First-principles data

Task: estimate the r2SCAN + SOC result for Bi2Ba3Te2S4 (R-3m, No. 166) (remark: The undoped crystal's own electrons and holes change the coefficient by 10 μV/K or more up to 10¹⁸ per cm³ at 300 K, up to 10¹⁹ at 600 K and up to 10²⁰ at 900 K, and the second set's often at heavier doping and lower temperature too. Those values, of which some even have their sign reversed, hang on the gap, and on giving electrons and holes the same relaxation time. r2SCAN usually makes a gap too narrow. HSE06 gives these bands a gap of 0.33 eV).
Answer: S_a (undoped, 300 K) -193 μV/K, S_a (undoped, 600 K) -145 μV/K and S_a (undoped, 900 K) -126 μV/K

Task: estimate the r2SCAN+U shifted to the HSE06 gap result for CrTiTaO6 (P42nm).
Answer: long-wavelength index of refraction 2.28, ε_∞ 5.20, refractive index at 589 nm 2.36, birefringence in the long-wavelength limit 0.136, birefringence value (Δn) at λ = 589 nm 0.146 and Abbe coefficient 21

Q: What does r²SCAN give for Al3VTi2(001) surface (Cmmm, No. 65) (terminated by Ti2V over 3 Al)?
A: The work function φ is 4.33 eV.

Task: estimate the r2SCAN+rVV10 result for GdBr3·6H2O (P2/c, No. 13).
Answer: Gd 5d PDOS per atom integrated over occupied states 1.2, gadolinium 5d band centre (filled states only, valence band top at zero) -3.16 eV, Gd 4f PDOS per atom integrated over occupied states 7.0, gadolinium 4f band centre (filled states only, valence band top at zero) -2.83 eV, O 2p PDOS per atom integrated over occupied states 5.0 and oxygen 2p band centre (filled states only, valence band top at zero) -4.21 eV

Q: What does r²SCAN give for Zr3La4O12 (P-1, No. 2)?
A: The mean atomic volume is 15.0 A^3/atom.

Q: What does HSE06 give for CsPuSnI6 (P312)?
A: The calculated energy band gap is 2.41 eV.

Q: What does r2SCAN+rVV10 give for C24H24N6O8S2Zn (P-1, No. 2)?
A: The average QTAIM atomic volume of N is 13.6 Å^3, the average QTAIM atomic volume of H is 4.6 Å^3, the average QTAIM atomic volume of Zn is 9.2 Å^3, the average QTAIM atomic volume of C is 10.1 Å^3, the average QTAIM atomic volume of O is 16.2 Å^3 and the average QTAIM atomic volume of S is 5.1 Å^3.

Task: estimate the r²SCAN result for Pu2CrLi3S6 (C2/m, No. 12).
Answer: VB1–VB2 splitting in the spin channel of the VBM 0.03 eV

Q: What does LDA give for Cd4S2SeTe (P4mm) (remark: without LO-TO splitting)?
A: The highest optical phonon frequency at Γ is 266 cm⁻¹.

Q: What does r2SCAN+rVV10 give for NbCs3OS3 (R3m, No. 160)?
A: The absolute value of the nuclear quadrupole coupling constant of niobium is 4.07 MHz, the highest-frequency Nb NQR line is 0.679 MHz, the zz component of the O electric-field-gradient tensor in its principal axis system is -0.89 ×10²¹ V/m², the O quadrupolar asymmetry parameter η_Q is 0.00, the absolute value of the nuclear quadrupole coupling constant of oxygen is 0.553 MHz and the highest-frequency O NQR line is 0.166 MHz.

Task: estimate the HSE06 result for F substituting for O (F_O) in BaNaP3O9 (P212121, No. 19) (on the 4a site, fractional coordinates 0.01, 0.06, 0.93).
Answer: trap level E_t − E_v (-/+) 4.66 eV and trap depth E_c − E_t (-/+) 2.80 eV

Task: estimate the r²SCAN result for the (001) surface of Sr2GeO4 (P21/c) (ending in SrO over O).
Answer: depth of empty surface states below the conduction band minimum 0.56 eV and mean in-plane tensile surface stress 0.4 N/m